r2SCAN run on Sc₅Ni₂Al₄ intermetallic [Pbam] finished: plasma frequency = 3.09 eV, rms electron group velocity at E_F = 3.28 ×10⁵ m/s, ρ_0λ product = 19.1 ×10⁻¹⁶ Ω m², minimum unscreened plasma frequency = 1.61 eV, ħω_p (max) = 4.37 eV, product of resistivity and electron mean free path along the most favourable axis = 11.5 ×10⁻¹⁶ Ω m²
r2SCAN run on YPt2Al [P63/mmc] finished: plasma frequency = 4.92 eV, rms electron group velocity at E_F = 5.90 ×10⁵ m/s, ρ_0λ product = 13.4 ×10⁻¹⁶ Ω m², minimum unscreened plasma frequency = 4.49 eV, ħω_p (max) = 5.12 eV, product of resistivity and electron mean free path along the most favourable axis = 13.0 ×10⁻¹⁶ Ω m²
r2SCAN run on Cr₂CoNi intermetallic [Pmmm] finished: plasma frequency = 3.60 eV, rms electron group velocity at E_F = 2.37 ×10⁵ m/s, ρ_0λ product = 9.89 ×10⁻¹⁶ Ω m², minimum unscreened plasma frequency = 3.31 eV, ħω_p (max) = 4.04 eV, product of resistivity and electron mean free path along the most favourable axis = 7.72 ×10⁻¹⁶ Ω m²
r2SCAN+rVV10 run on La₆Bi₂TeSe₃ [C2/m] finished: plasma frequency = 2.75 eV, rms electron group velocity at E_F = 4.54 ×10⁵ m/s, ρ_0λ product = 30.9 ×10⁻¹⁶ Ω m², minimum unscreened plasma frequency = 2.68 eV, ħω_p (max) = 2.82 eV, product of resistivity and electron mean free path along the most favourable axis = 30.1 ×10⁻¹⁶ Ω m²